[r2SCAN] YHfSbO6 (P-31c): quadrupole coupling size (O) = 4.60 MHz, highest NQR line (O) = 1.34 MHz
[r2SCAN] Al3PdRhNiHf3 (#174): quadrupole coupling size (Ni) = 14.5 MHz, highest NQR line (Ni) = 7.25 MHz, field gradient Vzz (Rh) = 17.9 ×10²¹ V/m², field gradient's asymmetry (Rh) = 0.00, field gradient Vzz (Pd) = 15.0 ×10²¹ V/m², field gradient's asymmetry (Pd) = 0.00
[r2SCAN] Sc2Ni6Si (P-3m1): quadrupole coupling size (Ni) = 11.6 MHz, highest NQR line (Ni) = 5.84 MHz, field gradient Vzz (Si) = -2.79 ×10²¹ V/m², field gradient's asymmetry (Si) = 0.00
[r2SCAN] NaNbF5 (sodium niobium fluoride) (#15): quadrupole coupling size (Nb) = 87.0 MHz, highest NQR line (Nb) = 14.3 MHz